crystal	symmetry	method	remark	magnetic moment [μB per formula unit]
Zn3(AsO4)2	P21/c	DFT (r2SCAN)	-	0.00
Fe2AlB2	P4/mbm	DFT (PBEsol)	-	2.59
LaNiO6Br	P312	BLYP	not the ground state	0.00
monoclinic Ca3Bi6Te2Cl8	C2/m	r2SCAN+rVV10	-	0.00
AcCuS2	P21/c	DFT (r2SCAN)	-	0.00
trigonal Li2MgS2	P-3m1	r2SCANh	-	0.00
NaScPd2	Fm-3m	DFT (PBE)	-	0.00
monoclinic Sc2Mn2CoAl	C2/m	AM05	another spin order may be lower	1.61
orthorhombic MoBeB	Pmmm	DFT (r2SCAN)	-	0.00
Ca2GaTcO6	P21/c	DFT (r2SCAN)	-	2.0
B2 NiMn	Pm-3m	DFT (r2SCAN)	-	4.79
Cr2WNi9	P-3m1	DFT (r2SCAN)	another spin order may be lower	6.38
tetragonal Li2ZnSnS4	I-4	r2SCAN+rVV10	-	0.00
orthorhombic ZnAl4TcS8	Pmn21	r2SCAN+rVV10	-	0.00
hexagonal TmMgZn	P-62m	DFT (PBE)	4f moments left out	0.00
tetragonal Al4GeAs2I2	I-4m2	r2SCAN+rVV10	-	0.00
orthorhombic TaPt2	Immm	DFT (r2SCAN)	-	0.00
NaTa3Ir3CuSn2Sb2	R3m	DFT (r2SCAN)	-	0.00
rhombohedral ferric sulfide	R-3c	r2SCAN+rVV10	-	0.00
rhombohedral MgScCo3Ni	R3m	OFR2	-	3.65
tetragonal Gd2Os	I4/mmm	DFT (r2SCAN)	-	0.00
Au2SbO3	P-31m	r2SCAN+rVV10	-	0.00
Sr2CoAuP2	P-6m2	hybrid DFT (HSE06)	doubtful; another spin order may be lower	1.94
monoclinic NaBa8Cu3(AsO4)7(SO4)	Pm	r2SCAN+U	the magnetic order is undecided	1.00
orthorhombic La2OTe2	Pnma	DFT (r2SCAN)	-	0.00
monoclinic La5W2O12	C2/m	r2SCAN+U	the magnetic order is undecided	1.00
tetragonal CaIn4Sn4	I4/mmm	DFT (r2SCAN)	-	0.00
α-tungsten monoboride	I41/amd	DFT (PBEsol)	-	0.00
KFePdF6	P4mm	r2SCAN+U	-	0.00
rhombohedral KSb(PO4)2	R-3	DFT (r2SCAN)	-	0.00
Sr2FeNbO6	P4/mmm	DFT (PBEsol)	other calculations of this phase find no net moment	3.67
CoNi2Ag3Al6	Pm	DFT (PBEsol)	-	0.28